K2Cd2IrO6 (C2/m)
functional: DFT (r2SCAN)
formation energy: -1.24 eV/atom

orthorhombic ordered Cd0.75Mg0.25O (Pmmm, #47)
functional: DFT (PBEsol)
formation energy: -1.44 eV/atom

tetragonal CsRb2SbSe4 (I-4, #82)
functional: r2SCAN+rVV10
formation energy: -0.94 eV/atom

rhombohedral Sc4CoPt2Pd (R-3m, #166)
functional: mBEEF
formation energy: -1.02 eV/atom

orthorhombic Ti3CTe (Cmcm, #63)
functional: DFT (r2SCAN)
formation energy: -0.77 eV/atom

trigonal PbSi4C4Sn (P3m1, #156)
functional: optB88-vdW
remark: doubtful: it includes the strain energy of another functional's geometry
formation energy: 0.22 eV/atom

rhombohedral Mg3Al2O6 (R3m, #160)
functional: DFT (PBEsol)
formation energy: -2.78 eV/atom

tetragonal ScVPd6 (P4/mmm, #123)
functional: DFT (r2SCAN)
formation energy: -0.58 eV/atom